DFT results

With r²SCAN, we obtain for CoHf₂Mo (space group No. 123) a plasma frequency of 4.51 eV, a vF,rms of 4.13 ×10⁵ m/s, a resistivity–mean free path product (ρλ) of 11.1 ×10⁻¹⁶ Ω m², a plasma frequency along the direction where it is lowest of 4.03 eV, a maximum Drude plasma frequency of 5.34 eV and a ρλ along the most favorable axis of 8.15 ×10⁻¹⁶ Ω m².
With HSE, we obtain for B₂Nb₄PSn (space group No. 187) a calculated band gap of 0.00 eV.